At the MS1 level, tetragonal AlAuPt2 (space group No. 123) shows a volume of the conventional unit cell (4 atoms) of 59.72 Å³.
At the r²SCAN level, monoclinic SnFe10Ba3O20 (space group No. 12) shows a unit-cell volume (68 atoms) of 950.0 Å³.
At the PET-OMat-S (machine-learned potential) level, orthorhombic Ni5Nb2Ta2 (space group No. 71) shows a unit cell volume of 252.4 Å³ and a number of formula units Z of 2.
At the PET-MAD-S 1.6 (machine-learned potential) level, monoclinic Bi4CdZnSe8 (space group No. 5) shows a unit cell volume of 811.7 Å³ and a number of formula units Z of 2.